First-principles data

1. BiCu<sub>5</sub>La<sub>12</sub> (Immm): DFT-r2SCAN ω<sub>p</sub> 1.69 eV, r.m.s. Fermi speed 2.00 ×10⁵ m/s, bulk resistivity × electron mean free path 36.9 ×10⁻¹⁶ Ω m², ω<sub>p</sub>,min 1.65 eV, maximum plasma energy ħω_p 1.75 eV, ρλ product along the best axis 35.8 ×10⁻¹⁶ Ω m²
2. Ir<sub>5</sub>Ru (Cmmm): DFT-r2SCAN ω<sub>p</sub> 9.10 eV, r.m.s. Fermi speed 7.40 ×10⁵ m/s, bulk resistivity × electron mean free path 4.67 ×10⁻¹⁶ Ω m², ω<sub>p</sub>,min 8.32 eV, maximum plasma energy ħω_p 9.65 eV, ρλ product along the best axis 4.23 ×10⁻¹⁶ Ω m²
3. ZnZr<sub>4</sub> (I4/m): DFT-r2SCAN ω<sub>p</sub> 3.23 eV, r.m.s. Fermi speed 3.09 ×10⁵ m/s, bulk resistivity × electron mean free path 15.9 ×10⁻¹⁶ Ω m², ω<sub>p</sub>,min 3.18 eV, maximum plasma energy ħω_p 3.32 eV, ρλ product along the best axis 14.3 ×10⁻¹⁶ Ω m²
4. CaPt2AlGe (P4/nmm): DFT-r2SCAN ω<sub>p</sub> 4.70 eV, r.m.s. Fermi speed 5.18 ×10⁵ m/s, bulk resistivity × electron mean free path 12.7 ×10⁻¹⁶ Ω m², ω<sub>p</sub>,min 4.03 eV, maximum plasma energy ħω_p 5.00 eV, ρλ product along the best axis 10.6 ×10⁻¹⁶ Ω m²
5. LaTaN2 (Pnma): DFT-r2SCAN ω<sub>p</sub> 3.08 eV, r.m.s. Fermi speed 4.23 ×10⁵ m/s, bulk resistivity × electron mean free path 23.2 ×10⁻¹⁶ Ω m², ω<sub>p</sub>,min 2.53 eV, maximum plasma energy ħω_p 3.55 eV, ρλ product along the best axis 19.3 ×10⁻¹⁶ Ω m²
6. Fe2Ru2Ir5 (C2/m): DFT-r2SCAN ω<sub>p</sub> 3.66 eV, r.m.s. Fermi speed 3.01 ×10⁵ m/s, bulk resistivity × electron mean free path 12.1 ×10⁻¹⁶ Ω m², ω<sub>p</sub>,min 3.12 eV, maximum plasma energy ħω_p 4.08 eV, ρλ product along the best axis 9.73 ×10⁻¹⁶ Ω m²
7. Mg<sub>6</sub>NSn<sub>2</sub> (Fm-3m): DFT-r2SCAN ω<sub>p</sub> 3.49 eV, r.m.s. Fermi speed 5.19 ×10⁵ m/s, bulk resistivity × electron mean free path 23.0 ×10⁻¹⁶ Ω m²
8. Fe<sub>3</sub>Sc<sub>2</sub>Si (P6<sub>3</sub>/mmc): DFT-r2SCAN ω<sub>p</sub> 1.05 eV, r.m.s. Fermi speed 1.91 ×10⁵ m/s, bulk resistivity × electron mean free path 90.4 ×10⁻¹⁶ Ω m², ω<sub>p</sub>,min 0.96 eV, maximum plasma energy ħω_p 1.20 eV, ρλ product along the best axis 67.9 ×10⁻¹⁶ Ω m²
9. Al<sub>8</sub>Rh<sub>2</sub>Sr (Pbam): DFT-r2SCAN ω<sub>p</sub> 2.74 eV, r.m.s. Fermi speed 6.06 ×10⁵ m/s, bulk resistivity × electron mean free path 41.2 ×10⁻¹⁶ Ω m², ω<sub>p</sub>,min 1.29 eV, maximum plasma energy ħω_p 4.27 eV, ρλ product along the best axis 17.7 ×10⁻¹⁶ Ω m²
10. ordered LaGa<sub>0.8</sub>Al<sub>0.2</sub> (P4/mmm): DFT-r2SCAN ω<sub>p</sub> 3.52 eV, r.m.s. Fermi speed 5.79 ×10⁵ m/s, bulk resistivity × electron mean free path 27.2 ×10⁻¹⁶ Ω m², ω<sub>p</sub>,min 3.28 eV, maximum plasma energy ħω_p 3.64 eV, ρλ product along the best axis 26.0 ×10⁻¹⁶ Ω m²
11. AuBa<sub>2</sub>Ge (P2<sub>1</sub>/m): DFT-r2SCAN ω<sub>p</sub> 2.25 eV, r.m.s. Fermi speed 3.27 ×10⁵ m/s, bulk resistivity × electron mean free path 33.9 ×10⁻¹⁶ Ω m², ω<sub>p</sub>,min 1.52 eV, maximum plasma energy ħω_p 3.14 eV, ρλ product along the best axis 17.9 ×10⁻¹⁶ Ω m²
12. In5Bi3 (I4/mcm): r2SCAN+rVV10 ω<sub>p</sub> 4.13 eV, r.m.s. Fermi speed 5.89 ×10⁵ m/s, bulk resistivity × electron mean free path 18.9 ×10⁻¹⁶ Ω m², ω<sub>p</sub>,min 3.79 eV, maximum plasma energy ħω_p 4.29 eV, ρλ product along the best axis 18.3 ×10⁻¹⁶ Ω m²
13. Tb12Os5C15 (P-62m): DFT-r2SCAN ω<sub>p</sub> 1.14 eV, r.m.s. Fermi speed 1.21 ×10⁵ m/s, bulk resistivity × electron mean free path 52.6 ×10⁻¹⁶ Ω m², ω<sub>p</sub>,min 0.99 eV, maximum plasma energy ħω_p 1.40 eV, ρλ product along the best axis 38.2 ×10⁻¹⁶ Ω m²
14. MnRh4Sn2 (R-3m): DFT-r2SCAN ω<sub>p</sub> 3.95 eV, r.m.s. Fermi speed 5.37 ×10⁵ m/s, bulk resistivity × electron mean free path 17.8 ×10⁻¹⁶ Ω m², ω<sub>p</sub>,min 2.62 eV, maximum plasma energy ħω_p 4.47 eV, ρλ product along the best axis 14.3 ×10⁻¹⁶ Ω m²
15. PtSc<sub>2</sub>Si<sub>2</sub> (P4/mbm): DFT-r2SCAN ω<sub>p</sub> 2.15 eV, r.m.s. Fermi speed 2.76 ×10⁵ m/s, bulk resistivity × electron mean free path 31.8 ×10⁻¹⁶ Ω m², ω<sub>p</sub>,min 1.92 eV, maximum plasma energy ħω_p 2.53 eV, ρλ product along the best axis 23.3 ×10⁻¹⁶ Ω m²
16. AlGe<sub>7</sub>Ti<sub>4</sub> (I-4m2): DFT-r2SCAN ω<sub>p</sub> 2.31 eV, r.m.s. Fermi speed 3.83 ×10⁵ m/s, bulk resistivity × electron mean free path 37.2 ×10⁻¹⁶ Ω m², ω<sub>p</sub>,min 1.40 eV, maximum plasma energy ħω_p 2.65 eV, ρλ product along the best axis 28.4 ×10⁻¹⁶ Ω m²
17. MgNi<sub>6</sub>W (P4/mmm): DFT-r2SCAN ω<sub>p</sub> 2.19 eV, r.m.s. Fermi speed 3.64 ×10⁵ m/s, bulk resistivity × electron mean free path 43.7 ×10⁻¹⁶ Ω m², ω<sub>p</sub>,min 2.14 eV, maximum plasma energy ħω_p 2.22 eV, ρλ product along the best axis 42.6 ×10⁻¹⁶ Ω m²
18. MgPt<sub>2</sub>Sc<sub>3</sub> (P4/mmm): DFT-r2SCAN ω<sub>p</sub> 4.76 eV, r.m.s. Fermi speed 5.35 ×10⁵ m/s, bulk resistivity × electron mean free path 12.4 ×10⁻¹⁶ Ω m², ω<sub>p</sub>,min 3.12 eV, maximum plasma energy ħω_p 5.40 eV, ρλ product along the best axis 9.86 ×10⁻¹⁶ Ω m²
19. Ca<sub>3</sub>PdZn (P2<sub>1</sub>/m): DFT-r2SCAN ω<sub>p</sub> 3.37 eV, r.m.s. Fermi speed 4.32 ×10⁵ m/s, bulk resistivity × electron mean free path 20.3 ×10⁻¹⁶ Ω m², ω<sub>p</sub>,min 2.71 eV, maximum plasma energy ħω_p 3.97 eV, ρλ product along the best axis 16.0 ×10⁻¹⁶ Ω m²
20. Ag<sub>7</sub>Au<sub>2</sub>Pt<sub>2</sub> (C2/m): DFT-r2SCAN ω<sub>p</sub> 5.16 eV, r.m.s. Fermi speed 7.93 ×10⁵ m/s, bulk resistivity × electron mean free path 15.3 ×10⁻¹⁶ Ω m², ω<sub>p</sub>,min 4.77 eV, maximum plasma energy ħω_p 5.56 eV, ρλ product along the best axis 13.2 ×10⁻¹⁶ Ω m²
21. C15 NaPt2 (Fd-3m): DFT-r2SCAN ω<sub>p</sub> 5.59 eV, r.m.s. Fermi speed 7.74 ×10⁵ m/s, bulk resistivity × electron mean free path 13.0 ×10⁻¹⁶ Ω m²
22. Ag<sub>5</sub>Ga<sub>6</sub>Mg (C2/m): DFT-r2SCAN ω<sub>p</sub> 7.85 eV, r.m.s. Fermi speed 11.5 ×10⁵ m/s, bulk resistivity × electron mean free path 9.60 ×10⁻¹⁶ Ω m², ω<sub>p</sub>,min 6.54 eV, maximum plasma energy ħω_p 8.72 eV, ρλ product along the best axis 8.01 ×10⁻¹⁶ Ω m²
23. C<sub>3</sub>Nb<sub>4</sub>Ti<sub>2</sub>Zn<sub>3</sub> (C2/c): DFT-r2SCAN ω<sub>p</sub> 2.36 eV, r.m.s. Fermi speed 2.29 ×10⁵ m/s, bulk resistivity × electron mean free path 22.1 ×10⁻¹⁶ Ω m², ω<sub>p</sub>,min 2.20 eV, maximum plasma energy ħω_p 2.58 eV, ρλ product along the best axis 17.6 ×10⁻¹⁶ Ω m²
24. Fe8GaGe2 (Immm): DFT-r2SCAN ω<sub>p</sub> 4.39 eV, r.m.s. Fermi speed 4.29 ×10⁵ m/s, bulk resistivity × electron mean free path 13.4 ×10⁻¹⁶ Ω m², ω<sub>p</sub>,min 4.10 eV, maximum plasma energy ħω_p 4.65 eV, ρλ product along the best axis 11.4 ×10⁻¹⁶ Ω m²
25. Ag<sub>2</sub>La<sub>3</sub>Pt (Cmmm): DFT-r2SCAN ω<sub>p</sub> 3.57 eV, r.m.s. Fermi speed 3.90 ×10⁵ m/s, bulk resistivity × electron mean free path 16.5 ×10⁻¹⁶ Ω m², ω<sub>p</sub>,min 3.06 eV, maximum plasma energy ħω_p 4.02 eV, ρλ product along the best axis 13.1 ×10⁻¹⁶ Ω m²
26. SrMnN3 (Cmcm): DFT-r2SCAN ω<sub>p</sub> 2.16 eV, r.m.s. Fermi speed 3.04 ×10⁵ m/s, bulk resistivity × electron mean free path 33.7 ×10⁻¹⁶ Ω m², ω<sub>p</sub>,min 0.76 eV, maximum plasma energy ħω_p 2.99 eV, ρλ product along the best axis 18.2 ×10⁻¹⁶ Ω m²
27. Co<sub>3</sub>Ga<sub>9</sub>Tm<sub>2</sub> (Cmcm): DFT-r2SCAN ω<sub>p</sub> 2.98 eV, r.m.s. Fermi speed 3.92 ×10⁵ m/s, bulk resistivity × electron mean free path 23.3 ×10⁻¹⁶ Ω m², ω<sub>p</sub>,min 2.27 eV, maximum plasma energy ħω_p 3.35 eV, ρλ product along the best axis 18.9 ×10⁻¹⁶ Ω m²
28. Hf<sub>2</sub>Ni<sub>9</sub>Y (R-3m): DFT-r2SCAN ω<sub>p</sub> 2.62 eV, r.m.s. Fermi speed 2.05 ×10⁵ m/s, bulk resistivity × electron mean free path 17.0 ×10⁻¹⁶ Ω m², ω<sub>p</sub>,min 2.41 eV, maximum plasma energy ħω_p 2.72 eV, ρλ product along the best axis 15.8 ×10⁻¹⁶ Ω m²
29. Ge<sub>2</sub>Ir<sub>4</sub>Si<sub>2</sub>Zr<sub>3</sub> (Immm): DFT-r2SCAN ω<sub>p</sub> 3.40 eV, r.m.s. Fermi speed 3.53 ×10⁵ m/s, bulk resistivity × electron mean free path 17.4 ×10⁻¹⁶ Ω m², ω<sub>p</sub>,min 2.59 eV, maximum plasma energy ħω_p 4.34 eV, ρλ product along the best axis 11.7 ×10⁻¹⁶ Ω m²
30. In<sub>2</sub>Mg<sub>4</sub>Sr<sub>3</sub> (C2/m): DFT-r2SCAN ω<sub>p</sub> 3.08 eV, r.m.s. Fermi speed 4.84 ×10⁵ m/s, bulk resistivity × electron mean free path 27.4 ×10⁻¹⁶ Ω m², ω<sub>p</sub>,min 2.55 eV, maximum plasma energy ħω_p 3.53 eV, ρλ product along the best axis 22.4 ×10⁻¹⁶ Ω m²
31. Lu (R-3m): DFT-r2SCAN ω<sub>p</sub> 3.04 eV, r.m.s. Fermi speed 3.88 ×10⁵ m/s, bulk resistivity × electron mean free path 21.4 ×10⁻¹⁶ Ω m², ω<sub>p</sub>,min 1.91 eV, maximum plasma energy ħω_p 3.46 eV, ρλ product along the best axis 16.7 ×10⁻¹⁶ Ω m²
32. NiPdSb (P4/nmm): DFT-r2SCAN ω<sub>p</sub> 5.55 eV, r.m.s. Fermi speed 5.42 ×10⁵ m/s, bulk resistivity × electron mean free path 9.38 ×10⁻¹⁶ Ω m², ω<sub>p</sub>,min 4.09 eV, maximum plasma energy ħω_p 6.15 eV, ρλ product along the best axis 8.02 ×10⁻¹⁶ Ω m²